crystal; space group; case; method; remark; result; observed
CaRu2Ge2; #70; -; r2SCAN; -; V/N 19 Å^3/atom; -
LiNiZnGa; #216; -; r2SCAN; -; "real part of the dielectric function at 633 nm -4.2; dielectric loss factor ε″ at 633 nm wavelength 10"; -
Dy3Si2O6Cl5; #12; -; r2SCAN; -; "elastic stiffness C11 144 GPa; elastic stiffness C12 25.1 GPa; elastic stiffness C13 55.4 GPa; elastic stiffness C22 111 GPa; elastic stiffness C23 12.2 GPa; elastic stiffness C33 124 GPa"; -
MnCo2Ga3; #123; ε_biax = -1.2% in the (110) plane; r2SCAN; -; lowest optical-branch frequency at the BZ center (negative for an imaginary mode) 108.3 1/cm; -
CaSb2F8; #12; -; r2SCAN+rVV10 and r2SCAN; -; "most intense Raman peak 477 1/cm; percentage share of the strongest Raman line in the spectrum's area 24; scattering efficiency of the most intense Raman band 69 ×10⁻⁹ per cm per sr; Raman efficiency summed over all modes 290 ×10⁻⁹ per cm per sr; Tr(ε∞)/3 2.58"; -
NpPd2Si2; #139; (100) facet, 6.0 Å thin film; PET-OMat-S (machine-learned potential); not the ground state; surface energy per unit area 1.5 J m⁻²; -
RbCdSnCl5; C2/c; -; r2SCAN+rVV10; -; "Vzz(Rb) 4.08 ×10²¹ V/m²; EFG asymmetry (Rb) 0.10; magnitude of e²qQ/h at the Rb site 13.2 MHz; highest-frequency Rb NQR line 6.60 MHz; Vzz(Cd) -4.29 ×10²¹ V/m²; EFG asymmetry (Cd) 0.94"; -
NiWSe4; P2/c; -1.5% uniaxial strain along [100]; r2SCAN; -; "longest Ni bond length in the first coordination shell 2.456 angstrom; mean ε_trans 0.636 %"; -
Mg2Si; Fm-3m; -; HSE06+D3; -; "polycrystalline shear modulus G 55.0 GPa; E_iso 128 GPa; polycrystalline Poisson's ratio ν 0.166; elastic tensor component C11 137 GPa; elastic tensor component C12 27.5 GPa; elastic tensor component C13 27.5 GPa"; shear modulus 47.6 GPa (Voigt average from measured stiffnesses), Young's modulus 120 GPa (antifluorite), Poisson's ratio 0.18, C11 121 GPa (single crystal, 298 K, adiabatic), C12 22 GPa (single crystal, 298 K, adiabatic)
RbLi2BrCl2; #71; ε_[010] = -0.8%, uniaxial; LDA; -; effective mass of electrons 0.39 m0; -
LaMgBi3; #57; -; r2SCAN+rVV10; -; "magnitude of e²qQ/h at the Mg site 2.37 MHz; highest-frequency Mg NQR line 0.711 MHz"; -
interface of GaSb with AlAs1−xSbx (x = 0.6875), strained to GaSb (001); -; -; HSE06 with spin–orbit coupling; -; "ΔEc (AlAs0.3125Sb0.6875 relative to GaSb) 0.248 eV; ΔEv (GaSb relative to AlAs0.3125Sb0.6875) 0.531 eV; calculated band gap of GaSb 0.589 eV; calculated band gap of AlAs0.3125Sb0.6875 1.368 eV"; -
6H-perovskite LiBa3Os2O9; -; -; r2SCAN; -; "μ0M 0.17 T; spin polarization of the density of states at the Fermi level 100 %"; -
Ta3Al2C; #213; substitutional Na impurity at the Al site, 1/8 substitution; r2SCAN; -; "a 7.093 angstrom; average distance from the impurity site to the 12 nearest atoms 2.920 angstrom; lattice volume change on a per-atom basis 1.485 %"; -
CdHfO3; #63; -; MACE-MPA-0 (machine-learned potential); -; formation energy per atom -2.6 eV/atom; -
AlB2-type VB2; #191; +3% strain along the [0001] axis, no transverse cell relaxation; r2SCAN; without LO-TO splitting; highest Γ-point phonon frequency 933 1/cm; -